Li2HCl (space group P4/mmm) by PET-OMAD-S (machine-learned potential) → unit-cell volume (4 atoms) 53.86 Å³
Sr2LaFe3O9 (space group P-3m1) by DFT-r2SCAN → cell volume 172.7 Å³, number of formula units Z 1, volume per atom 11.51 Å³
BaY2Te4 (space group Pnma) by r²SCAN+rVV10 → conventional cell volume 989.5 Å³, number of atoms in the cell 28
Ga3AsSb2 (space group I-4m2) by DFT (LDA) → unit cell volume 309.8 Å³, number of atoms in the cell 12
MnCo4Ge6 (space group I-42m) by SevenNet-l3i5 (machine-learned potential) → volume of the conventional unit cell 323.9 Å³, number of atoms in the cell 22
ZrTi3Cr2Mn3Fe3 (space group P3m1) by DFT-r2SCAN → volume of the conventional unit cell 166.9 Å³, number of atoms in the cell 12, volume per atom 13.91 Å³
Sr8Pd2Pt (space group C2/m) by DFT-r2SCAN → volume of the unit cell 891.2 Å³, number of atoms in the cell 22
CaSmCuNiO6 (space group R3) by DFT-r2SCAN → cell volume (hexagonal axes, 30 atoms) 315.6 Å³
Ta2O5 (tantalum pentoxide) (space group Cmmm) by DFT (LDA) → volume of the unit cell (Z = 2) 190.4 Å³
antifluorite lithium selenide by PET-OMAD-S+D3(BJ) (machine-learned potential) → unit cell volume 196.8 Å³, number of atoms in the cell 12, volume per atom 16.40 Å³
B2 TiPt by PW91+SOC → volume of the conventional unit cell (2 atoms) 32.19 Å³
tetragonal Na3SbS4 (space group P-421c) by rVV10 → cell volume (Z = 2) 372.5 Å³